Ho₂SiO₄S (space group Pbcm); r²SCAN; specific heat at constant volume at 298 K 0.327 J g⁻¹ K⁻¹
ordered Hg₀.₂Cd₀.₈Te (space group R3m); r2SCAN+rVV10; specific heat at constant volume at 298 K 0.189 J g⁻¹ K⁻¹